Calculated properties

At the ab initio molecular dynamics (r2SCAN, at a learned potential's melting point) level, the Ba-Pb compound Ba5Pb3 in I4/mcm, no. 140 shows a heat of fusion by ab initio dynamics of 108.8 kJ/mol, a change of volume on melting of 4.7 %, a volume of the crystal at the calculated melting point, by ab initio dynamics of 48.29 Å³ per atom, a density of the melt at the calculated melting point, by ab initio dynamics of 5.37 g/cm³, a mean diffusion coefficient of the melt's atoms at the calculated melting point, by ab initio dynamics of 1.0 10⁻⁵ cm²/s and a density of states at the Fermi level of the melt at the calculated melting point, by ab initio dynamics of 0.55 per eV and atom.
According to ab initio molecular dynamics (r2SCAN, at a learned potential's melting point), the Tm-Ir-In compound Tm11Ir4In9 in Cmmm, no. 65 has a heat of fusion by ab initio dynamics of 499 kJ/mol, a change of volume on melting of 7.4 %, a volume of the crystal at the calculated melting point, by ab initio dynamics of 24.50 Å³ per atom, a density of the melt at the calculated melting point, by ab initio dynamics of 9.62 g/cm³, a mean diffusion coefficient of the melt's atoms at the calculated melting point, by ab initio dynamics of 0.7 10⁻⁵ cm²/s and a density of states at the Fermi level of the melt at the calculated melting point, by ab initio dynamics of 0.62 per eV and atom.
According to ab initio molecular dynamics (r2SCAN, at a learned potential's melting point), DyAuGe in P63mc has a heat of fusion by ab initio dynamics of 87.3 kJ/mol, a change of volume on melting of 6.8 %, a volume of the crystal at the calculated melting point, by ab initio dynamics of 22.50 Å³ per atom, a density of the melt at the calculated melting point, by ab initio dynamics of 9.96 g/cm³, a mean diffusion coefficient of the melt's atoms at the calculated melting point, by ab initio dynamics of 1.7 10⁻⁵ cm²/s and a density of states at the Fermi level of the melt at the calculated melting point, by ab initio dynamics of 0.48 per eV and atom.
According to ab initio molecular dynamics (r2SCAN, at a learned potential's melting point), the Mg-Au-Al compound MgAu3Al5 in C2/c, no. 15 has a heat of fusion by ab initio dynamics of 234.0 kJ/mol, a change of volume on melting of 1.4 %, a volume of the crystal at the calculated melting point, by ab initio dynamics of 19.46 Å³ per atom, a density of the melt at the calculated melting point, by ab initio dynamics of 7.02 g/cm³ and a density of states at the Fermi level of the melt at the calculated melting point, by ab initio dynamics of 0.35 per eV and atom.